DFT results

Task: estimate the r²SCAN+rVV10 result for the lanthanum iridium bromide La4Ir2Br (R-3m).
Answer: convex hull distance ΔE_hull 27 meV/atom, E_coh per atom 5.83 eV/atom, DOS at the Fermi level 0.59 per eV per atom, bare Sommerfeld coefficient 9.73 mJ/(mol K²), density 7.66 g/cm³ and E_form (SOC) -1.009 eV/atom